Ta3C2 in R-3m | r2SCAN+rVV10 | unit cell volume (hexagonal axes) 189.6 Å³ | number of atoms in the cell 15 | volume per atom 12.64 Å³
Mg2CdZnO4 in I-42m | PBE0 | unit cell volume 205.3 Å³ | number of atoms in the cell 16
Cu3Al3SiSe8 in P-4 | PBEsol | unit cell volume 327.1 Å³ | number of atoms in the cell 15
CsRbHOCl in P1 | PBEsol | unit cell volume 131.5 Å³ | number of formula units Z 1
delafossite AgInO2 | PET-OMAD-S+D3(BJ) (machine-learned potential) | unit cell volume (hexagonal axes, 12 atoms) 172.2 Å³
ScGa35Se36 in P3m1 | HSE06+D3 | unit cell volume 1711 Å³ | number of formula units Z 1
CaFe2Si2 in Fmmm | r2SCAN | unit cell volume (Z = 4) 312.3 Å³
ordered Ga2Se1.5Te1.5 in P2/m | PBE+D3(BJ) | unit cell volume (10 atoms) 234.3 Å³
Bi2FeGaO6 in R3 | r2SCANh | unit cell volume (hexagonal axes) 368.7 Å³ | number of formula units Z 3
Ta2CSeS in Cm | HSE06+D3(BJ) | unit cell volume 155.5 Å³ | number of atoms in the cell 10
Sn2Se in P6_3/mmc | HSE06 | unit cell volume (Z = 2) 157.6 Å³ | volume per atom 26.26 Å³
Sn3PbSe4 in Pm-3m | PET-OMAD-S (machine-learned potential) | unit cell volume 214.8 Å³ | number of atoms in the cell 8
La3NbO7 in Pnma | r2SCAN+D3(BJ)-ATM | unit cell volume (Z = 4) 660.4 Å³
CdMn7O12 in Im-3 | r2SCAN+U | unit cell volume (40 atoms) 402.8 Å³
MgV3O4 in R3m | r2SCAN+U | unit cell volume (hexagonal axes, Z = 6) 473.8 Å³ | volume per atom 9.870 Å³
Nb2Co3Mo in R-3m | SevenNet-0 (machine-learned potential) | unit cell volume (hexagonal axes) 249.5 Å³ | number of formula units Z 3
Ta8CoNi3Al12 in R-3m | PBEsol | unit cell volume (hexagonal axes) 1042 Å³ | number of formula units Z 3
Hf2SnGeO8 in C222 | SevenNet-0+D3(BJ) (machine-learned potential) | unit cell volume 317.6 Å³ | number of atoms in the cell 24
TaB in Cmcm | LDA | unit cell volume 87.02 Å³ | number of atoms in the cell 8
V2MoFe in Pmma | PBEsol | unit cell volume 101.8 Å³ | number of formula units Z 2
RaS2O7 in C2/c | r2SCAN+rVV10 | unit cell volume 644.0 Å³ | number of atoms in the cell 40
MgCdBeS3 in P3m1 | PET-OMAD-S (machine-learned potential) | unit cell volume (6 atoms) 121.7 Å³ | volume per atom 20.28 Å³
LaSc4Cu5 in P4/mmm | r2SCAN | unit cell volume (Z = 1) 181.4 Å³ | volume per atom 18.14 Å³
Y4AuAsSe2 in Cmmm | PET-OMAD-S (machine-learned potential) | unit cell volume 379.0 Å³ | number of formula units Z 2